Calculated properties

compound	space group	functional	volume of the unit cell (Z = 2) [Å³]
wurtzite zinc telluride	P6₃mc, no. 186	Stillinger-Weber (force field)	113.5